First-principles data

Within r2SCAN, rhombohedral VMoBr6 in No. 148 is found to have an atomic volume of 26 Å³/atom.
cubic NbRuNiAl in No. 216 was studied in r2SCAN, where its atomic volume equals 14 Å³/atom.
Within HSE06, orthorhombic K3AuSn4 in No. 59 (at 3 GPa) is found to have an atomic volume of 32 Å³/atom.
orthorhombic Hf3Co2Ga3 in No. 63 was studied in r2SCAN, where its atomic volume equals 16 Å³/atom.
Within r2SCAN, hexagonal MgHf2Zr6 in No. 187 is found to have an atomic volume of 23 Å³/atom.
Nb11O14(AsO4)9 in P-4 was studied in r2SCAN, where its atomic volume equals 13 Å³/atom.
tetragonal TbRu2P2 in No. 139 was studied in r2SCAN, where its atomic volume equals 16 Å³/atom.
Within SOGGA11, Sr3PtO4 in I4/mmm is found to have an atomic volume of 17 Å³/atom.